Calculated properties

With r2SCAN meta-GGA, we obtain for Ca4N2BrF in R-3m an energy of formation of -1.9 eV per atom.
Calculations on V2Se9 in C2/c (T = 300 K) with r²SCAN+rVV10 yield a median free path (heat carriers) of 20 nm, a median speed (heat carriers) of 1.6 km/s and a median lifetime (heat carriers) of 12 ps.